Computed values

| Formula | Symmetry | Functional | Result |
|---|---|---|---|
| monoclinic NaGe6As6 | C2/m, No. 12 | r²SCAN | average atomic basin volume of sodium from Bader analysis 10.8 Å³; average atomic basin volume of germanium from Bader analysis 20.0 Å³; average atomic basin volume of arsenic from Bader analysis 30.5 Å³ |
| NaYSiS4 | P21 | r²SCAN | average atomic basin volume of sodium from Bader analysis 10.3 Å³; average atomic basin volume of yttrium from Bader analysis 14.6 Å³; average atomic basin volume of silicon from Bader analysis 5.3 Å³; average atomic basin volume of sulfur from Bader analysis 32.0 Å³ |
| tetragonal Al2Pt9Cr | P4/mmm, No. 123 | r²SCAN | average atomic basin volume of chromium from Bader analysis 9.5 Å³; average atomic basin volume of platinum from Bader analysis 17.5 Å³; average atomic basin volume of aluminum from Bader analysis 5.1 Å³ |
| hexagonal InAu3 | P63/mmc, No. 194 | r²SCAN | average atomic basin volume of gold from Bader analysis 19.5 Å³; average atomic basin volume of indium from Bader analysis 15.4 Å³ |
| tetragonal AlGa2ZnAs4 | I-42m, No. 121 | r²SCAN | average atomic basin volume of zinc from Bader analysis 15.9 Å³; average atomic basin volume of gallium from Bader analysis 16.8 Å³; average atomic basin volume of aluminum from Bader analysis 7.7 Å³; average atomic basin volume of arsenic from Bader analysis 31.0 Å³ |
| monoclinic Ti3CrLi4S8 | Cm, No. 8 | r²SCAN | average atomic basin volume of lithium from Bader analysis 3.6 Å³; average atomic basin volume of chromium from Bader analysis 9.6 Å³; average atomic basin volume of titanium from Bader analysis 9.5 Å³; average atomic basin volume of sulfur from Bader analysis 25.7 Å³ |
| triclinic C7H8O9PbS | P-1, No. 2 | r2SCAN+rVV10 | average atomic basin volume of lead from Bader analysis 21.9 Å³; average atomic basin volume of hydrogen from Bader analysis 2.7 Å³; average atomic basin volume of carbon from Bader analysis 8.7 Å³; average atomic basin volume of oxygen from Bader analysis 16.1 Å³; average atomic basin volume of sulfur from Bader analysis 5.2 Å³ |
| monoclinic In5Mn2Ti4 | P2/m, No. 10 | r²SCAN | average atomic basin volume of titanium from Bader analysis 12.6 Å³; average atomic basin volume of manganese from Bader analysis 17.5 Å³; average atomic basin volume of indium from Bader analysis 24.6 Å³ |
| monoclinic CoCu3Fr2F12 | C2/m, No. 12 | r2SCAN+U | average atomic basin volume of francium from Bader analysis 39.6 Å³; average atomic basin volume of copper from Bader analysis 7.8 Å³; average atomic basin volume of cobalt from Bader analysis 7.4 Å³; average atomic basin volume of fluorine from Bader analysis 13.6 Å³ |
| monoclinic Sn2MnF11 | C2, No. 5 | r2SCAN+U | average atomic basin volume of manganese from Bader analysis 7.7 Å³; average atomic basin volume of tin from Bader analysis 9.3 Å³; average atomic basin volume of fluorine from Bader analysis 13.8 Å³ |
| monoclinic Hf2Sc2N3 | C2/m, No. 12 | r²SCAN | average atomic basin volume of scandium from Bader analysis 9.7 Å³; average atomic basin volume of hafnium from Bader analysis 16.7 Å³; average atomic basin volume of nitrogen from Bader analysis 13.2 Å³ |
| C6H4Cu2N2S2 | Ama2 | r2SCAN+rVV10 | average atomic basin volume of copper from Bader analysis 15.8 Å³; average atomic basin volume of carbon from Bader analysis 10.3 Å³; average atomic basin volume of nitrogen from Bader analysis 15.6 Å³; average atomic basin volume of hydrogen from Bader analysis 5.9 Å³; average atomic basin volume of sulfur from Bader analysis 22.7 Å³ |
| tetragonal SnMnAg2S4 | I-42m, No. 121 | r²SCAN | average atomic basin volume of silver from Bader analysis 22.3 Å³; average atomic basin volume of manganese from Bader analysis 14.4 Å³; average atomic basin volume of tin from Bader analysis 18.7 Å³; average atomic basin volume of sulfur from Bader analysis 27.7 Å³ |
| rhombohedral Ni4CaP2 | R-3m, No. 166 | r²SCAN | average atomic basin volume of calcium from Bader analysis 13.2 Å³; average atomic basin volume of nickel from Bader analysis 11.7 Å³; average atomic basin volume of phosphorus from Bader analysis 17.6 Å³ |
| monoclinic LaPN2 | C2/c, No. 15 | r²SCAN | average atomic basin volume of lanthanum from Bader analysis 19.6 Å³; average atomic basin volume of phosphorus from Bader analysis 15.8 Å³; average atomic basin volume of nitrogen from Bader analysis 17.3 Å³ |
| tetragonal Ga2IrRhMn2Ti2 | P-4m2, No. 115 | r²SCAN | average atomic basin volume of titanium from Bader analysis 9.8 Å³; average atomic basin volume of manganese from Bader analysis 12.5 Å³; average atomic basin volume of rhodium from Bader analysis 20.0 Å³; average atomic basin volume of iridium from Bader analysis 22.5 Å³; average atomic basin volume of gallium from Bader analysis 13.9 Å³ |